With r²SCAN, we obtain for ordered Hf$_{0.5}$Zr$_{0.5}$O$_2$ in P-42$_1$m a cell volume V of 152.5 Å³ and a number of atoms in the cell of 12.
Calculations on CdO in Fm-3m with SevenNet-0 (machine-learned potential) yield a cell volume V of 109.5 Å³ and a number of formula units Z of 4.
With r2SCAN+rVV10, we obtain for Hg$_4$TaCl$_6$ in C2/m a cell volume V (Z = 2) of 544.1 Å³.
Calculations on Cs$_2$CoI$_4$ in Pnma with r2SCAN+rVV10 yield a cell volume V of 1245 Å³ and a number of formula units Z of 4.
With r²SCAN, we obtain for RuB2 in Pmmn a cell volume V of 53.78 Å³ and a number of atoms in the cell of 6.
With HISS, we obtain for Ta$_2$Co$_9$Ni in P4/mmm (remark: doubtful: the cell isn't fully relaxed) a cell volume V of 150.6 Å³, a number of atoms in the cell of 12 and a volume per atom of 12.55 Å³.
Calculations on AgCu$_2$TaSe$_4$ in Pma2 with r²SCAN yield a cell volume V of 398.1 Å³ and a number of formula units Z of 2.
With r2SCAN+U, we obtain for Ga$_7$Ti$_8$IrF$_{48}$ in P-1 a cell volume V (64 atoms) of 800.0 Å³.
With PBE+D3(BJ), we obtain for PbMg$_2$I$_3$Br$_3$ in Pm a cell volume V (18 atoms) of 589.2 Å³.
Calculations on TiGe in F-43m with DFT-LDA yield a cell volume V (Z = 4) of 185.3 Å³.
With vdW-DF2, we obtain for Ba$_3$Lu$_2$O$_6$ in I4/mmm a cell volume V of 425.7 Å³ and a number of atoms in the cell of 22.
Calculations on V5CN4 in R-3m with PET-OMAD-S (machine-learned potential) yield a cell volume V (hexagonal axes, 30 atoms) of 255.1 Å³.
Calculations on Ba$_3$In$_2$O$_5$Te in P4/mmm with MACE-MPA-0 (machine-learned potential) yield a cell volume V of 224.7 Å³, a number of formula units Z of 1 and a volume per atom of 20.42 Å³.
With GGA-PBEsol, we obtain for wurtzite InSb in P63mc a cell volume V of 138.6 Å³ and a number of atoms in the cell of 4.
Calculations on CdPd$_3$P$_{16}$F$_{48}$ in F-43m with r2SCAN+rVV10 yield a cell volume V of 4368 Å³ and a number of atoms in the cell of 272.
With r2SCAN+rVV10, we obtain for CaBeGe in P4/nmm a cell volume V of 110.6 Å³ and a number of formula units Z of 2.